Computed values

Within DFT (r2SCAN), germanium(IV) oxide [Ama2, #40] (temperature: 300 K) is found to have a CV of 1.78 MJ/(m³ K). Mg3Si9B36C [R3m] (at 300 K) was studied in DFT (r2SCAN), where its CV equals 2.24 MJ/(m³ K).